Within MACE-MPA-0 (machine-learned potential), AgAuCo4Y6 (I4/mmm, No. 139) is found to have an atomic volume of 20.6 A^3/atom.
Within r2SCAN shifted to the HSE06 gap, orthorhombic zinc germanium nitride (Pna2_1, No. 33) is found to have an absorption threshold for vertical transitions at α = 1 μm⁻¹ of 3.31 eV, a computed optical absorption onset relative to Eg of 0.06 eV, an absorption threshold for vertical transitions at α = 10 μm⁻¹ of 4.34 eV, a direct optical absorption coefficient α at λ = 589 nm of 0.00 per μm and a theoretical maximum power conversion efficiency of a 0.5 μm thick solar cell from direct absorption of 2.2 %.
monocalcium aluminate (P2_1, No. 4) was studied in DFT (r2SCAN), where its elastic stiffness C46 equals 3.6 GPa.
The (1 0 0) surface of Ga2MgN4Si (I-42m, No. 121) (6.8 Å slab) was studied in hybrid DFT (HSE06), where its CBM depth below vacuum equals 5.81 eV.
Al2V3W3 (R32, No. 155) was studied in DFT (r2SCAN), where its V 3d partial density of states at the Fermi level per eV per V atom equals 1.38, its W 5d partial density of states at the Fermi level per eV per W atom equals 0.49 and its Al 3p partial density of states at the Fermi level per eV per Al atom equals 0.20.
Within r2SCAN+rVV10, Ag2AuCl6Pd (P1, No. 1) is found to have a distance to the convex hull of 58 meV per atom, an E_coh per atom of 2.81 eV/atom, a calculated density of 5.16 g/cm3 and a ΔHf (incl. SOC) of -0.563 eV/atom.
LaIrGeN (P4/nmm) was studied in DFT (r2SCAN), where its La 5d electron count per atom (filled states) equals 1.6, its band center ε_5d − EF of occupied La states equals -3.32 eV, its La 4f electron count per atom (filled states) equals 0.2, its band center ε_4f − EF of occupied La states equals -2.45 eV, its Ir 5d electron count per atom (filled states) equals 8.1 and its band center ε_5d − EF of occupied Ir states equals -3.18 eV.
Within DFT (r2SCAN), CuFeHf4P2 (Pm, No. 6) (remark: metallic, and in good metals electrons carry most of the heat) is found to have a Pugh's ratio B/G of 1.68, a longitudinal wave velocity of 5.01 km s⁻¹, a shear sound velocity of 2.89 km s⁻¹, a vm of 3.21 km s⁻¹, a Debye temperature of 376 K and a minimum lattice thermal conductivity of 0.93 W/m-K.
Within DFT (PBEsol), Ag3La4Zn (P4/mmm, No. 123) (at 2 GPa) is found to have a density of states within about 0.2 eV of the Fermi energy of 1.002 states/eV per atom.
The (1 1 0) surface of BiHf3Ru4 (Im-3m, No. 229) was studied in RPBE, where its DFT-RPBE adsorption energy Ead of molecularly adsorbed N2 equals -0.90 eV.
The (010) surface of La6GeTe3S2 (C2/m) (12.9 Å film) was studied in SevenNet-l3i5 (machine-learned potential), where its surface energy γ equals 0.56 J/m².
Li2RhGa (F-43m) was studied in DFT (r2SCAN), where its bulk modulus K equals 90 GPa.
Ag2AlCr2S6 (C2/m, No. 12) was studied in DFT (r2SCAN), where its Ag-site Vzz equals -21.2 ×10²¹ V/m², its quadrupole asymmetry parameter for silver equals 0.00, its Al-site Vzz equals 0.52 ×10²¹ V/m², its quadrupole asymmetry parameter for aluminum equals 0.17, its Al quadrupolar coupling constant CQ (absolute value) equals 1.83 MHz and its highest zero-field quadrupole resonance frequency of the Al nuclei equals 0.545 MHz.
Within r2SCAN+U, Bi6O12Pu (P-1, No. 2) is found to have a ΔEf of -1.65 eV/atom.
Within DFT (r2SCAN), Mg4Pd5Pt4 (I4/m) is found to have a ρλ figure of merit along the worst transport axis of 20.3 ×10⁻¹⁶ Ω m².
Sc5Mg2Hf (I4/mmm) was studied in DFT (r2SCAN) (remark: metallic, and in good metals electrons carry most of the heat), where its Pugh's ratio B/G equals 1.67, its longitudinal wave velocity equals 5.10 km s⁻¹, its shear sound velocity equals 2.94 km s⁻¹, its vm equals 3.27 km s⁻¹, its Debye temperature equals 338 K and its minimum lattice thermal conductivity equals 0.74 W/m-K.
Within r2SCAN+rVV10, Fm-3m aluminum(111) with a P4/mmm titanium aluminide (101) overlayer is found to have an ideal work of separation of 3.22 J/m², a shortest interatomic distance across the interface of 2.77 angstrom and a Φ(TiAl) − Φ(Al) of 0.305 eV.
N3Nb2Ta (P4/mmm, No. 123) was studied in MACE-MPA-0 (machine-learned potential), where its softest optical mode frequency at q = 0 (negative if unstable) equals 45.41 cm^-1.
Within a dielectric-dependent hybrid + spin-orbit coupling, the potassium niobate–LaGa0.5Lu0.5O3 heterointerface (substrate: KTaO3(001)) is found to have a computed energy gap of KNbO3 of 2.902 eV and a computed energy gap of LaGa0.5Lu0.5O3 of 6.660 eV.
Within hybrid DFT (HSE06), Br_Se in PRuSe (P2_1/c, No. 14) is found to have an ε(+/0) − Ev of 0.35 eV, an Ec − ε(+/0) of 0.47 eV, an ε(0/-) − Ev of 0.60 eV and an Ec − ε(0/-) of 0.22 eV.
Mg_Hg in ordered Mg0.75Hg0.25S (P-43m, No. 215) (in the growth limit that most favours this defect) was studied in r2SCAN with HSE06 band edges, where its defect formation energy ΔHD,q (q = +2, EF = EV) equals 0.39 eV and its defect formation energy ΔHD,q (q = 0, EF = EV) equals -0.04 eV.
Within r2SCAN+rVV10, AtCd2Sb (I-42d, No. 122) is found to have an At 6p electron count per atom (filled states) of 5.6 and a mean energy of the filled astatine 6p states measured from the valence band edge of -2.66 eV.
When Gd2W3O12 (C2/c) is measured, the formation enthalpy is -4607 kJ/mol (298 K). Within DFT (r2SCAN), gadolinium tungstate (Pbcn, No. 60) is found to have a ΔEf of -2.81 eV/atom.
Within DFT (r2SCAN), C2NO2Y6 (C2/m, No. 12) is found to have an Y 4d electron count per atom (filled states) of 1.7, a band center ε_4d − EF of occupied Y states of -2.83 eV, a C 2p electron count per atom (filled states) of 3.4, a band center ε_2p − EF of occupied C states of -2.04 eV, an O 2p electron count per atom (filled states) of 4.9 and a band center ε_2p − EF of occupied O states of -5.44 eV.